Simulation summary

cubic Pb2ScTaO6 in Fm-3m, electrons / r2SCAN+SOC / Seebeck coefficient (1e+18 cm⁻³ doping, 600 K) -541 μV K⁻¹ / Seebeck coefficient (1e+19 cm⁻³ doping, 600 K) -344 μV K⁻¹ / Seebeck coefficient (1e+20 cm⁻³ doping, 600 K) -162 μV K⁻¹ / Seebeck coefficient (1e+21 cm⁻³ doping, 600 K) -53 μV K⁻¹
Ag2Al2Te3Se in C2, #5, p-type transport / HSE06+SOC / Seebeck coefficient (1e+18 cm⁻³ doping, 600 K) 565 μV K⁻¹ / Seebeck coefficient (1e+19 cm⁻³ doping, 600 K) 372 μV K⁻¹ / Seebeck coefficient (1e+20 cm⁻³ doping, 600 K) 208 μV K⁻¹ / Seebeck coefficient (1e+21 cm⁻³ doping, 600 K) 94 μV K⁻¹
scandium tungsten oxide Sc2WO6 in P4_2/mnm, #136, p-type transport / HSE06+SOC / Seebeck coefficient (1e+18 cm⁻³ doping, 600 K) 673 μV K⁻¹ / Seebeck coefficient (1e+19 cm⁻³ doping, 600 K) 475 μV K⁻¹ / Seebeck coefficient (1e+20 cm⁻³ doping, 600 K) 279 μV K⁻¹ / Seebeck coefficient (1e+21 cm⁻³ doping, 600 K) 107 μV K⁻¹
palladium arsenide Pd2As in Cmc2_1, #36, p-type transport / HSE06+SOC / Seebeck coefficient (1e+18 cm⁻³ doping, 600 K) -4 μV K⁻¹ / Seebeck coefficient (1e+19 cm⁻³ doping, 600 K) -4 μV K⁻¹ / Seebeck coefficient (1e+20 cm⁻³ doping, 600 K) -4 μV K⁻¹ / Seebeck coefficient (1e+21 cm⁻³ doping, 600 K) 1 μV K⁻¹
barium magnesium carbonate (BaMg(CO3)2) in R-3c, #167, p-type transport / r2SCAN+SOC / Seebeck coefficient (1e+18 cm⁻³ doping, 600 K) 721 μV K⁻¹ / Seebeck coefficient (1e+19 cm⁻³ doping, 600 K) 523 μV K⁻¹ / Seebeck coefficient (1e+20 cm⁻³ doping, 600 K) 327 μV K⁻¹ / Seebeck coefficient (1e+21 cm⁻³ doping, 600 K) 147 μV K⁻¹
BiSiF7 in P2_1, #4, free carriers (electrons) / r2SCAN+SOC (remark: The electrons are so heavy that they may hop rather than move in bands, which the calculation assumes) / Seebeck coefficient (1e+18 cm⁻³ doping, 600 K) -780 μV K⁻¹ / Seebeck coefficient (1e+19 cm⁻³ doping, 600 K) -582 μV K⁻¹ / Seebeck coefficient (1e+20 cm⁻³ doping, 600 K) -383 μV K⁻¹ / Seebeck coefficient (1e+21 cm⁻³ doping, 600 K) -185 μV K⁻¹
cadmium metagermanate ilmenite, free carriers (electrons) / r2SCAN+SOC / Seebeck coefficient (1e+18 cm⁻³ doping, 600 K) -395 μV K⁻¹ / Seebeck coefficient (1e+19 cm⁻³ doping, 600 K) -205 μV K⁻¹ / Seebeck coefficient (1e+20 cm⁻³ doping, 600 K) -66 μV K⁻¹
potassium aluminum telluride KAlTe2 in I4/mcm, #140, p-type transport / r2SCAN+SOC / Seebeck coefficient (1e+18 cm⁻³ doping, 600 K) 670 μV K⁻¹ / Seebeck coefficient (1e+19 cm⁻³ doping, 600 K) 472 μV K⁻¹ / Seebeck coefficient (1e+20 cm⁻³ doping, 600 K) 277 μV K⁻¹ / Seebeck coefficient (1e+21 cm⁻³ doping, 600 K) 100 μV K⁻¹
SrGa2B2O7 in Cmcm, holes / r2SCAN+SOC (remark: The holes are so heavy that they may hop rather than move in bands, which the calculation assumes) / Seebeck coefficient (1e+18 cm⁻³ doping, 600 K) 826 μV K⁻¹ / Seebeck coefficient (1e+19 cm⁻³ doping, 600 K) 628 μV K⁻¹ / Seebeck coefficient (1e+20 cm⁻³ doping, 600 K) 429 μV K⁻¹ / Seebeck coefficient (1e+21 cm⁻³ doping, 600 K) 232 μV K⁻¹
orthorhombic BiBO, p-type transport / HSE06+SOC / Seebeck coefficient (1e+18 cm⁻³ doping, 600 K) 769 μV K⁻¹ / Seebeck coefficient (1e+19 cm⁻³ doping, 600 K) 571 μV K⁻¹ / Seebeck coefficient (1e+20 cm⁻³ doping, 600 K) 373 μV K⁻¹ / Seebeck coefficient (1e+21 cm⁻³ doping, 600 K) 182 μV K⁻¹
MgSb2Te4 in R-3m, #166, p-type transport / HSE06+SOC / Seebeck coefficient (1e+18 cm⁻³ doping, 600 K) 438 μV K⁻¹ / Seebeck coefficient (1e+19 cm⁻³ doping, 600 K) 287 μV K⁻¹ / Seebeck coefficient (1e+20 cm⁻³ doping, 600 K) 134 μV K⁻¹ / Seebeck coefficient (1e+21 cm⁻³ doping, 600 K) 108 μV K⁻¹
BaAu2Te2 in I41/amd, holes / r2SCAN+SOC / Seebeck coefficient (1e+18 cm⁻³ doping, 600 K) 591 μV K⁻¹ / Seebeck coefficient (1e+19 cm⁻³ doping, 600 K) 394 μV K⁻¹ / Seebeck coefficient (1e+20 cm⁻³ doping, 600 K) 208 μV K⁻¹ / Seebeck coefficient (1e+21 cm⁻³ doping, 600 K) 69 μV K⁻¹
Ba3SiO5 in P-43m, electrons / r2SCAN+SOC / Seebeck coefficient (1e+18 cm⁻³ doping, 600 K) -476 μV K⁻¹ / Seebeck coefficient (1e+19 cm⁻³ doping, 600 K) -281 μV K⁻¹ / Seebeck coefficient (1e+20 cm⁻³ doping, 600 K) -110 μV K⁻¹
magnesium scandium niobium oxide Mg2ScNbO6 in R3, #146, free carriers (electrons) / r2SCAN+SOC / Seebeck coefficient (1e+18 cm⁻³ doping, 600 K) -850 μV K⁻¹ / Seebeck coefficient (1e+19 cm⁻³ doping, 600 K) -652 μV K⁻¹ / Seebeck coefficient (1e+20 cm⁻³ doping, 600 K) -453 μV K⁻¹ / Seebeck coefficient (1e+21 cm⁻³ doping, 600 K) -258 μV K⁻¹
CaAgAsO4 in Cmcm, electrons / HSE06+SOC / Seebeck coefficient (1e+18 cm⁻³ doping, 600 K) -462 μV K⁻¹ / Seebeck coefficient (1e+19 cm⁻³ doping, 600 K) -268 μV K⁻¹ / Seebeck coefficient (1e+20 cm⁻³ doping, 600 K) -103 μV K⁻¹
silver ditungstate (Ag2W2O7) in P-1, #2, p-type transport / r2SCAN+SOC / Seebeck coefficient (1e+18 cm⁻³ doping, 600 K) 734 μV K⁻¹ / Seebeck coefficient (1e+19 cm⁻³ doping, 600 K) 536 μV K⁻¹ / Seebeck coefficient (1e+20 cm⁻³ doping, 600 K) 338 μV K⁻¹ / Seebeck coefficient (1e+21 cm⁻³ doping, 600 K) 140 μV K⁻¹
barium tin oxide Ba4Sn2O in P2_1/m, #11, free carriers (electrons) / r2SCAN+SOC (remark: The undoped crystal's own electrons and holes change the coefficient by 10 μV/K or more up to 10²⁰ per cm³ at 300 K, up to 10²⁰ at 600 K and up to 10²¹ at 900 K, and the second set's often at heavier doping and lower temperature too. Those values hang on the overlap, and on giving electrons and holes the same relaxation time. r2SCAN can close a real gap. HSE06 gives these bands no gap) / Seebeck coefficient (1e+18 cm⁻³ doping, 600 K) -21 μV K⁻¹ / Seebeck coefficient (1e+19 cm⁻³ doping, 600 K) -24 μV K⁻¹ / Seebeck coefficient (1e+20 cm⁻³ doping, 600 K) -55 μV K⁻¹ / Seebeck coefficient (1e+21 cm⁻³ doping, 600 K) -73 μV K⁻¹
lanthanum magnesium zinc sulfide La2MgZnS5 in Cmc2_1, #36, free carriers (electrons) / r2SCAN+SOC / Seebeck coefficient (1e+18 cm⁻³ doping, 600 K) -550 μV K⁻¹ / Seebeck coefficient (1e+19 cm⁻³ doping, 600 K) -352 μV K⁻¹ / Seebeck coefficient (1e+20 cm⁻³ doping, 600 K) -166 μV K⁻¹ / Seebeck coefficient (1e+21 cm⁻³ doping, 600 K) -39 μV K⁻¹
CaB5O7F3 in Cmc2_1, #36, free carriers (electrons) / HSE06+SOC / Seebeck coefficient (1e+18 cm⁻³ doping, 600 K) -521 μV K⁻¹ / Seebeck coefficient (1e+19 cm⁻³ doping, 600 K) -324 μV K⁻¹ / Seebeck coefficient (1e+20 cm⁻³ doping, 600 K) -144 μV K⁻¹
BaAu2GeSeS3 in P1, holes / r2SCAN+SOC (remark: The undoped crystal's own electrons and holes change the coefficient by 10 μV/K or more up to 10¹⁸ per cm³ at 900 K, and the second set's often at heavier doping and lower temperature too. Those values hang on the gap, and on giving electrons and holes the same relaxation time. r2SCAN usually makes a gap too narrow. HSE06 gives these bands a gap of 1.44 eV) / Seebeck coefficient (1e+18 cm⁻³ doping, 600 K) 524 μV K⁻¹ / Seebeck coefficient (1e+19 cm⁻³ doping, 600 K) 327 μV K⁻¹ / Seebeck coefficient (1e+20 cm⁻³ doping, 600 K) 145 μV K⁻¹ / Seebeck coefficient (1e+21 cm⁻³ doping, 600 K) 36 μV K⁻¹
Sr6CaHf(BO3)6 in R-3, #148, p-type transport / r2SCAN+SOC (remark: The holes are so heavy that they may hop rather than move in bands, which the calculation assumes) / Seebeck coefficient (1e+18 cm⁻³ doping, 600 K) 811 μV K⁻¹ / Seebeck coefficient (1e+19 cm⁻³ doping, 600 K) 612 μV K⁻¹ / Seebeck coefficient (1e+20 cm⁻³ doping, 600 K) 414 μV K⁻¹ / Seebeck coefficient (1e+21 cm⁻³ doping, 600 K) 214 μV K⁻¹
elpasolite Rb2NaYF6 in Fm-3m, holes / HSE06+SOC (remark: The holes are so heavy that they may hop rather than move in bands, which the calculation assumes) / Seebeck coefficient (1e+18 cm⁻³ doping, 600 K) 875 μV K⁻¹ / Seebeck coefficient (1e+19 cm⁻³ doping, 600 K) 677 μV K⁻¹ / Seebeck coefficient (1e+20 cm⁻³ doping, 600 K) 478 μV K⁻¹ / Seebeck coefficient (1e+21 cm⁻³ doping, 600 K) 279 μV K⁻¹
Ba3SrGe2O8 in P-3m1, #164, p-type transport / HSE06+SOC (remark: The holes are so heavy that they may hop rather than move in bands, which the calculation assumes) / Seebeck coefficient (1e+18 cm⁻³ doping, 600 K) 840 μV K⁻¹ / Seebeck coefficient (1e+19 cm⁻³ doping, 600 K) 642 μV K⁻¹ / Seebeck coefficient (1e+20 cm⁻³ doping, 600 K) 444 μV K⁻¹ / Seebeck coefficient (1e+21 cm⁻³ doping, 600 K) 251 μV K⁻¹
tin(IV) sulfide (SnS2) in R-3m, #166, p-type transport / r2SCAN+SOC / Seebeck coefficient (1e+18 cm⁻³ doping, 600 K) 825 μV K⁻¹ / Seebeck coefficient (1e+19 cm⁻³ doping, 600 K) 627 μV K⁻¹ / Seebeck coefficient (1e+20 cm⁻³ doping, 600 K) 429 μV K⁻¹ / Seebeck coefficient (1e+21 cm⁻³ doping, 600 K) 232 μV K⁻¹
KCaP3O9 in P-6c2, holes / r2SCAN+SOC / Seebeck coefficient (1e+18 cm⁻³ doping, 600 K) 770 μV K⁻¹ / Seebeck coefficient (1e+19 cm⁻³ doping, 600 K) 572 μV K⁻¹ / Seebeck coefficient (1e+20 cm⁻³ doping, 600 K) 373 μV K⁻¹ / Seebeck coefficient (1e+21 cm⁻³ doping, 600 K) 173 μV K⁻¹
Hg3Te2Br2 in I213, electrons / r2SCAN+SOC / Seebeck coefficient (1e+18 cm⁻³ doping, 600 K) -594 μV K⁻¹ / Seebeck coefficient (1e+19 cm⁻³ doping, 600 K) -396 μV K⁻¹ / Seebeck coefficient (1e+20 cm⁻³ doping, 600 K) -207 μV K⁻¹ / Seebeck coefficient (1e+21 cm⁻³ doping, 600 K) -70 μV K⁻¹
LaY3Sc4O12 in Pm, holes / HSE06+SOC / Seebeck coefficient (1e+18 cm⁻³ doping, 600 K) 730 μV K⁻¹ / Seebeck coefficient (1e+19 cm⁻³ doping, 600 K) 532 μV K⁻¹ / Seebeck coefficient (1e+20 cm⁻³ doping, 600 K) 338 μV K⁻¹ / Seebeck coefficient (1e+21 cm⁻³ doping, 600 K) 168 μV K⁻¹
Sn3GeO8 in Immm, #71, free carriers (electrons) / HSE06+SOC / Seebeck coefficient (1e+18 cm⁻³ doping, 600 K) -398 μV K⁻¹ / Seebeck coefficient (1e+19 cm⁻³ doping, 600 K) -208 μV K⁻¹ / Seebeck coefficient (1e+20 cm⁻³ doping, 600 K) -67 μV K⁻¹
C6H6BrCdNO3 in P-1, #2, p-type transport / r2SCAN+SOC (remark: The holes are so heavy that they may hop rather than move in bands, which the calculation assumes) / Seebeck coefficient (1e+18 cm⁻³ doping, 600 K) 781 μV K⁻¹ / Seebeck coefficient (1e+19 cm⁻³ doping, 600 K) 582 μV K⁻¹ / Seebeck coefficient (1e+20 cm⁻³ doping, 600 K) 384 μV K⁻¹ / Seebeck coefficient (1e+21 cm⁻³ doping, 600 K) 184 μV K⁻¹
LiGa(NH2)4 in P2_1, #4, p-type transport / HSE06+SOC / Seebeck coefficient (1e+18 cm⁻³ doping, 600 K) 711 μV K⁻¹ / Seebeck coefficient (1e+19 cm⁻³ doping, 600 K) 513 μV K⁻¹ / Seebeck coefficient (1e+20 cm⁻³ doping, 600 K) 316 μV K⁻¹ / Seebeck coefficient (1e+21 cm⁻³ doping, 600 K) 132 μV K⁻¹
Cd4TeSe3 in Pmm2, #25, p-type transport / HSE06+SOC / Seebeck coefficient (1e+18 cm⁻³ doping, 600 K) 565 μV K⁻¹ / Seebeck coefficient (1e+19 cm⁻³ doping, 600 K) 370 μV K⁻¹ / Seebeck coefficient (1e+20 cm⁻³ doping, 600 K) 189 μV K⁻¹ / Seebeck coefficient (1e+21 cm⁻³ doping, 600 K) 56 μV K⁻¹
Ba2MgB6O12 in R-3, #148, free carriers (electrons) / r2SCAN+SOC / Seebeck coefficient (1e+18 cm⁻³ doping, 600 K) -512 μV K⁻¹ / Seebeck coefficient (1e+19 cm⁻³ doping, 600 K) -316 μV K⁻¹ / Seebeck coefficient (1e+20 cm⁻³ doping, 600 K) -142 μV K⁻¹ / Seebeck coefficient (1e+21 cm⁻³ doping, 600 K) -77 μV K⁻¹